r2SCAN+rVV10 predicts that AgInK₂Sb₂ (Ibam) has a magnetic moment of 0.00 μB per formula unit.
PBEsol predicts that BaCu₂O₁₄Si₄Sr₃ (Cm) (remark: another spin order may be lower) has a magnetic moment per formula unit of 2.00 μB.
r2SCAN+D4 gives ScZr3Cl4 (R-3m) a net moment of 0.00 μB/formula unit.
r2SCAN predicts that CaGe₂O₅ (C2/c) has a total spin moment of 0.00 μB per formula unit.
r2SCAN+U predicts that O₄TaTi (Cmmm) has a net moment per formula unit of 0.00 μB.
r2SCAN gives B₆Co₂₁W₂ (Fm3̄m) a total spin moment of 24.61 μB per formula unit.
r2SCAN gives O₅₄Pb₁₈PdTi₁₂Zr₅ (Pm) a magnetic moment of 0.00 μB per formula unit.
r2SCAN gives Mn4NiC2As (P-6m2) (remark: another spin order may be lower) a net moment of 11.08 μB/formula unit.
r2SCAN gives MoN₅Ta₂ (Pma2) a total magnetic moment of 0.00 μB/formula unit.
LDA predicts that CFeO₂Sr (P4/mmm) (remark: another spin order may be lower) has a total magnetic moment per formula unit of 1.66 μB.
r2SCAN+rVV10 predicts that PtO2 (I4/m) has a total magnetic moment per formula unit of 0.00 μB.
r2SCAN predicts that ThPd3 (Pm-3m) has a magnetic moment of 0.00 μB per formula unit.